Calculated properties

Rh4InAl3 (space group P4/mmm), -3% biaxial strain in the (001) plane
functional: r2SCAN
out-of-plane strain normal to (001): 4.528 %

barium indium oxide (Ba<sub>3</sub>In<sub>2</sub>O<sub>6</sub>) (space group I4/mmm, tetragonal), biaxially strained by -1.6% in the (001) plane
functional: r2SCAN
out-of-plane strain normal to (001): 1.228 %

magnesium silver tin sulfide (MgAg<sub>2</sub>SnS<sub>4</sub>) (space group P-42m, tetragonal), biaxially strained by -2% in the (001) plane
functional: HSE06
out-of-plane strain normal to (001): 2.626 %

Cu2HgSnTe4 (space group I-42m), +1.5% biaxial strain in the (001) plane
functional: r2SCAN
out-of-plane strain normal to (001): -1.839 %

Mg<sub>3</sub>BN<sub>3</sub> (space group P4/mmm, tetragonal), biaxially strained by -1% in the (001) plane
functional: HSE06
out-of-plane strain normal to (001): 0.360 %

sigma-phase Ta<sub>2</sub>Al, biaxially strained by -2.4% in the (001) plane
functional: r2SCAN
out-of-plane strain normal to (001): 1.657 %